First-principles data

Mn22AlC6 (space group Fm-3m)
functional: r²SCAN
magnetic moment per atom: 0.00 μB per atom

CdGeAsP (space group I212121), Co on Ge's site, in the growth that favours it most
functional: r²SCAN with HSE06 band edges
charge-state +1 formation energy (EF at the VB maximum): 1.94 eV
charge-state 0 formation energy (EF at the VB maximum): 2.20 eV
charge-state -1 formation energy (EF at the VB maximum): 2.85 eV
charge-state -2 formation energy (EF at the VB maximum): 3.56 eV
charge-state -3 formation energy (EF at the VB maximum): 5.40 eV

Ge4SeS3 (space group P-1)
functional: r²SCAN
hole Fröhlich mass: 1.2 m₀
electron Fröhlich mass: 0.47 m₀

CoZn2In (space group P21/c)
functional: r²SCAN
calculated density: 7.50 g/cc
formation energy with respect to competing phases: 57 meV/atom
atomization energy per atom: 2.52 eV/atom
DOS(EF): 0.17 per eV per atom

LaFeC2 (space group P41)
functional: r²SCAN
elastic modulus c16: 0.4 GPa

CsUAuTe3 (space group Cmcm), biaxial ε∥ = +1.2%, (010) plane
functional: GGA-PBEsol
magnetic moment per atom: 0.33 μB per atom

KAu5 (space group P6/mmm)
functional: r²SCAN
spectral reflectance R(λ) at 450 nm: 50 %
spectral reflectance R(λ) at 550 nm: 56 %
spectral reflectance R(λ) at 633 nm: 49 %
spectral reflectance R(λ) at 650 nm: 47 %

La3MgAlS7 (space group P63), holes
functional: HSE06 with spin–orbit coupling
Seebeck coefficient S at T = 900 K and doping concentration 1e+18 cm⁻³: 700 μV/K
Seebeck coefficient S at T = 900 K and doping concentration 1e+19 cm⁻³: 502 μV/K
Seebeck coefficient S at T = 900 K and doping concentration 1e+20 cm⁻³: 308 μV/K
Seebeck coefficient S at T = 900 K and doping concentration 1e+21 cm⁻³: 130 μV/K

Ba2Zn2SbAsF2 (space group P4mm)
functional: r²SCAN
elastic shear modulus: 25.1 GPa
Young's modulus: 64.6 GPa
Poisson's ratio (μ): 0.29
calculated density: 5.82 g/cc
B: 50.1 GPa
universal elastic anisotropy index: 0.42

junction between InSb and In0.6875Al0.125Ga0.1875Sb (substrate: InSb(001))
functional: HSE06 with spin–orbit coupling
conduction band offset of the second layer with respect to the first layer: 0.062 eV
valence band offset of the first layer with respect to the second layer: -0.026 eV
calculated band gap Eg of the first layer: 0.077 eV
calculated band gap Eg of the second layer: 0.113 eV

BaSn3Te4 (space group Cmmm)
functional: r²SCAN+rVV10
formation energy: -0.68 eV/atom

Bi2O2Te(112) covered by Sb2TeSe2(0001)
functional: r²SCAN+rVV10
W_sep: 0.348 J/m²
shortest nearest-neighbour distance across the interface: 3.30 Å

K2RuI6 (space group Fm-3m)
functional: r²SCAN-L
largest on-site spin moment: 1.282 μB

BaGeAs2 (space group I-42d), temp. 300 K
functional: r²SCAN+rVV10
lattice thermal conductivity: 0.82 W/(m·K)
isotopically pure lattice thermal conductivity: 0.82 W/(m·K)
lattice contribution to the thermal conductivity with 100 nm grains: 0.69 W/(m·K)
phonon thermal diffusivity: 0.58 mm²/s
ρc_v: 1.42 MJ/(m³ K)
heat-capacity-weighted anharmonic linewidth (% of frequency): 4.0

Ag2MgGeSe4 (space group I-4), conduction electrons
functional: r²SCAN with spin–orbit coupling
Seebeck coefficient S at T = 600 K and doping concentration 1e+18 cm⁻³: -340 μV/K
Seebeck coefficient S at T = 600 K and doping concentration 1e+19 cm⁻³: -162 μV/K
Seebeck coefficient S at T = 600 K and doping concentration 1e+20 cm⁻³: -69 μV/K

Tl3Co(NO2)6 (space group Fm-3)
functional: HSE
calculated E_gap: 2.91 eV

Na2Si2Se5 (space group Cmcm)
functional: r²SCAN+rVV10 shifted to the HSE06 gap
refractive index along the a axis at 589 nm: 2.39
refractive index along the b axis at 589 nm: 2.34
n (E ∥ c, λ = 589 nm): 2.34

MgCd4Se5 (space group P3m1)
functional: r²SCAN
atomic volume: 28.4 Å³/atom

K2NiF4 (space group I4/mmm)
functional: r²SCAN+U and HSE06
strongest infrared line wavenumber: 456 cm⁻¹
IR intensity of the most intense mode: 363 km/mol
infrared intensity sum: 1234 km/mol
highest polar longitudinal optical phonon frequency: 512 cm⁻¹

ZnAl10O16 (space group R3m), aluminum vacancy (V(Al)), Wyckoff position 3a at (0, 0, 0.62), chemical potentials most favourable to the defect
functional: r²SCAN with HSE06 band edges
charge-state -2 formation energy (EF at the VB maximum): 8.20 eV
charge-state -3 formation energy (EF at the VB maximum): 10.79 eV

ZnC6H2O4N2·2H2O (space group P-1), oxygen-site sulfur (S(O)), 2i Wyckoff site with reduced coordinates (0.34, 0.63, 0.32)
functional: HSE
transition level ε(+1/0) measured from the VBM: 0.78 eV
transition level ε(+1/0) measured down from the CBM: 2.82 eV

URu2Si2 (space group I4/mmm)
functional: HSE
remark: not the ground state
DOS within ~0.2 eV of EF: 0.298 states/eV per atom
spin polarization ratio near the Fermi energy: -21.17 %
largest on-site spin moment: 2.337 μB
observed: ordered moment = 0.03 μB (for U, low temperature ordered moment)

Sr8AsP3Br4 (space group R-3m)
functional: HSE
calculated fundamental gap including spin–orbit effects: 2.10 eV

Y2Pd3GaSi4 (space group P-4m2)
functional: r²SCAN
elastic shear modulus: 36.2 GPa
Young's modulus: 99.4 GPa
Poisson's ratio (μ): 0.37
calculated density: 6.58 g/cc
B: 129 GPa
universal elastic anisotropy index: 2.3

DyNiBi (space group F-43m)
functional: r²SCAN
max. thickness-shear k²: 0.4 %
maximum effective transverse piezoelectric stress constant of a clamped thin film: 0.25 C/m2
energy harvesting figure of merit in the optimum orientation: 0.31 GPa

La2Ir12P7 (space group P-6)
functional: r²SCAN
ρλ along the worst axis: 37.6 ×10⁻¹⁶ Ω m²

layered LiCrO2 (space group R-3m), ε_[0001] = +1.6%, uniaxial
functional: MACE-MPA-0 (machine-learned potential)
remark: not the ground state
E_strained − E_unstrained: 1.399 meV/atom
uniaxial stress σ (positive in tension): 3.148 GPa

X2-Sc2SiO5 (space group C2/c)
functional: r²SCAN
gravimetric heat capacity at constant volume (298 K): 0.697 kJ/(kg K)

In6MoO12 (space group R-3), temp. 300 K
functional: r²SCAN
ρc_v: 2.66 MJ/(m³ K)
third-order anharmonic force in classically sampled thermal configurations as a percent of the harmonic force: 16

Zr3Pt (space group Cmcm)
functional: r²SCAN
abs. cross section per particle volume (small sphere in water, 400–700 nm): 13 μm²/μm³
abs. cross section per particle volume (small sphere in water, 700–1350 nm): 3.8 μm²/μm³

1T-Ta2CS2 (space group P-3m1), sheet, 3 layers
functional: rVV10
cleavage energy Ecl: 0.49 J/m²

Ag2MnGeSe4 (space group Pmn21)
functional: r²SCAN+rVV10
largest spin magnetic moment in an atom-centered sphere: 4.24 μB
energy of the lowest competing magnetic order relative to the lowest altermagnetic order: -5.5 meV per magnetic atom